compound & space group & case & theory & E$_g$ (G0W0/r2SCAN) [eV] & smallest same-spin direct gap from G0W0 on top of r²SCAN [eV] & energy separation between spin-up and spin-down conduction band edges from one-shot GW on r2SCAN [eV] & exchange splitting of the valence band maximum from G₀W₀ on top of r²SCAN [eV] \\
\hline
MnNbO3 & P-1 & start: r²SCAN & G0W0@r2SCAN & 1.63 & 1.84 & 0.00 & 0.00 \\
rhombohedral Cr$_3$O$_6$V & R3 & start: r²SCAN & G0W0@r2SCAN & 1.50 & 1.53 & 0.92 & 0.94 \\